First-principles data

r2SCAN gives Ba3Hf2O7 (barium hafnium oxide) (space group I4/mmm) (at 300 K) a frequency at 50% cumulative lattice thermal conductivity for 100 nm grains of 104 cm^-1 and a frequency at 90% cumulative lattice thermal conductivity for 100 nm grains of 314 cm^-1. HSE06 + SOC gives Ag3Sc3TiS8 (silver scandium titanium sulfide) (space group R-3m) an intrinsic Seebeck coefficient at 900 K of 593 μV/K. r2SCAN+rVV10 shifted to the HSE06 gap gives TlPCl3 (space group P-1) a lowest photon energy with direct absorption coefficient α_dir ≥ 10 μm⁻¹ of 2.08 eV and an ideal solar cell efficiency η (thickness L = 0.5 μm, direct absorption) of 20.8 %. HSE06 predicts that lithium substituting for magnesium (LiMg) (site 1 of 2) in Mg2Cd3ZnTe6 (magnesium cadmium zinc telluride) (space group Cm) (25% Li) (remark: doubtful: the k-mesh, or the interpolation on it, may be too coarse) has a calculated largest gap near E_F of 2.026 eV.